Computed values

| Formula | Space group | Case | Theory | Remark | Result | experiment |
|---|---|---|---|---|---|---|
| HfPtAl$_{5}$ | P4/mmm, #123 | - | DFT-r2SCAN | - | density of states at the Fermi level with spin-orbit coupling 0.31 per eV per atom; spin-orbit-corrected cohesive energy E$_{coh}$ 4.75 eV/atom | - |
| ScNiSi3 | Cmmm | - | r2SCAN + SOC | The undoped crystal's own electrons and holes change the coefficient by 10 μV/K or more up to 10²¹ per cm³ at 300 K, up to 10²¹ at 600 K and up to 10²¹ at 900 K, and the second set's often at heavier doping and lower temperature too. Those values hang on the overlap, and on giving electrons and holes the same relaxation time | intrinsic c-axis conductivity normalised by the relaxation time τ at 300 K 440 ×10¹⁸ per Ω m s; intrinsic c-axis conductivity normalised by the relaxation time τ at 600 K 430 ×10¹⁸ per Ω m s; intrinsic c-axis conductivity normalised by the relaxation time τ at 900 K 430 ×10¹⁸ per Ω m s | - |
| AgAl$_{2}$ | P4/nmm, #129 | - | DFT-r2SCAN | - | closest Ag–Al contact distance 2.79 angstrom; Al–Al nearest-neighbor distance 2.82 angstrom | - |
| potassium mercury platinum chloride (K2Hg2PtCl8) | C2/m, monoclinic | - | DFT-HSE06 | - | theoretical bandgap energy 3.22 eV | - |
| RbNa$_{2}$BO$_{3}$ | Pmmn, #59 | oxygen monovacancy, Wyckoff position 4f (0.54, 0.25, 0.66), growth conditions most favorable for the defect | r2SCAN with HSE06 band edges | further charges may be stable | defect formation energy of the +2 charge state for E$_{F}$ at the valence band edge -2.98 eV; defect formation energy of the +1 charge state for E$_{F}$ at the valence band edge -1.23 eV; defect formation energy of the 0 charge state for E$_{F}$ at the valence band edge 1.50 eV | - |
| MgNi$_{2}$Pd$_{9}$Te$_{2}$ | Pm, #6 | - | DFT-r2SCAN | - | shear modulus 32 GPa; Young's modulus 88 GPa | - |
| Ca2Mn2C3 | C2/m | - | DFT-r2SCAN | - | volume dependence of the magnetic moment, ∂ln m/∂ln V 3.41; bulk modulus under hydrostatic loading 99.4 GPa | - |
| rock salt TaN | - | - | DFT-PBEsol | - | ΔE$_{f}$ -1.05 eV/atom | TaN (hexagonal): formation enthalpy -251 kJ/mol (298 K) |
| LaAuO$_{3}$ | Ama2, #40 | - | PBEsol0 | - | theoretical bandgap energy 4.12 eV | - |
| In$_{3}$AlSb$_{4}$ | I$\bar{4}$2m, #121 | CB electrons | r2SCAN + SOC | The undoped crystal's own electrons and holes change the coefficient by 10 μV/K or more up to 10¹⁸ per cm³ at 900 K, and the second set's often at heavier doping and lower temperature too. Those values hang on the gap, and on giving electrons and holes the same relaxation time. r2SCAN usually makes a gap too narrow. HSE06 gives these bands a gap of 0.64 eV | largest ratio of power factor to scattering time at 300 K with a thermopower of at least 100 μV/K in magnitude 0.67 ×10¹⁰ W/(m K² s) | - |
| Ga$_{3}$AlN$_{4}$ | Pm, #6 | nitrogen on the aluminum site | r2SCAN with HSE06 band edges | - | zero-phonon energy for hole capture at a centre of charge 0 1.98 eV; Franck-Condon shift d$_{FC}$ for capture of a hole by a center of charge 0 0.52 eV; mean phonon energy ħω for hole capture at q = 0 65 meV; lower limit of the Huang-Rhys parameter for hole capture at q = 0 8.1; classical hole capture barrier from the configuration coordinate diagram (initial charge 0) 1.02 eV; emission maximum assuming radiative hole capture by a center of charge 0 1.46 eV | - |
| minium (Pb$_{3}$O$_{4}$) | - | neutral oxygen monovacancy, Wyckoff position 8h (0.09, 0.63, 0), in the O-rich limit | DFT-r2SCAN | - | defect formation energy 2.39 eV | - |